Simulation summary

Au$_5$Mg$_6$Ge (space group Cmmm)
functional: r2SCAN
E above hull: 43 meV/atom
atomisation energy per atom: 3.11 eV/atom
DOS at the Fermi level: 0.29 per eV per atom
γ$_{band}$: 8.2 mJ/(mol K²)
volumetric mass density: 9.41 g cm⁻³
heat of formation with spin-orbit effects included: -0.515 eV/atom

Mg$_2$Ti$_3$ (space group R$\bar{3}$m), -1.6% isotropic strain within the (0001) plane
functional: PBEsol+DMFT
Sommerfeld parameter γ: 35.735 mJ/(mol K²)

Pb$_3$CoLa$_5$ (space group P6$_3$/mcm)
functional: r2SCAN
E above hull: 81 meV/atom
atomisation energy per atom: 4.24 eV/atom
DOS at the Fermi level: 0.47 per eV per atom
γ$_{band}$: 10.08 mJ/(mol K²)
volumetric mass density: 7.88 g cm⁻³
heat of formation with spin-orbit effects included: -0.621 eV/atom

MnCs$_3$O$_3$ (space group P$\bar{1}$)
functional: r2SCAN+U
isochoric molar heat capacity at 50 K: 68.6 J/(mol K)
isochoric molar heat capacity at 100 K: 106.4 J/(mol K)
isochoric molar heat capacity at 200 K: 140.7 J/(mol K)
isochoric molar heat capacity at 298 K: 155.4 J/(mol K)
isochoric molar heat capacity at 600 K: 168.7 J/(mol K)
isochoric molar heat capacity at 1000 K: 172.2 J/(mol K)